Computed values

| crystal | space group | case | theory | remark | result |
|---|---|---|---|---|---|
| Na$_5$PS | P4/mmm | - | evGW@r²SCAN | - | calculated band gap 2.16 eV |
| SbP$_5$O$_{14}$ | Pnma | C$_\text{O}$, site 8d at 0.12 0.5 0.68 | DD-RSH-CAM | - | transition level above valence band (+2/+1) 2.37 eV; transition level below conduction band (+2/+1) 5.92 eV; transition level above valence band (-1/-2) 4.40 eV; transition level below conduction band (-1/-2) 3.90 eV |
| KCdNiCl$_6$ | C2 | - | HSE06 | - | calculated band gap 1.53 eV |
| Ta$_2$Pb | I4/mmm | - | HSE06 | without LO-TO splitting | highest zone-center phonon 165 cm-1 |
| U(PO$_4$)(OH) | Cmce | - | r²SCAN+U | - | electrons per atom (filled shells, P 3p) 1.0; band centre from the valence band top (filled shells, P 3p) -6.64 eV; electrons per atom (filled shells, O 2p) 4.9; band centre from the valence band top (filled shells, O 2p) -4.25 eV |
| TlAg$_3$HfTe$_4$ | P$\bar{4}$3m | - | r²SCAN+rVV10 | - | band centre from the valence band top (filled shells, Hf 5d) -2.22 eV; electrons per atom (filled shells, Te 5s) 1.8; band centre from the valence band top (filled shells, Te 5s) -10.86 eV; electrons per atom (filled shells, Te 5p) 4.6; band centre from the valence band top (filled shells, Te 5p) -2.27 eV |
| Sc$_4$ZrHg | P4/mmm | - | PBEsol | without LO-TO splitting | highest zone-center phonon 195 cm-1 |
| h-BN | P6$_3$/mmc | (Be$_\text{B}$–V$_\text{B}$) defect complex | PBE0 | Be_B–v_B(0) can rearrange into a lower defect; Be_B–v_B(0) has rearranged away from the named sites; Be_B–v_B can rearrange into a lower defect; v_B can rearrange into a lower defect | binding energy (positive if they attract) (Be_B(0) + v_B(0) → Be_B–v_B(0)) 2.37 eV |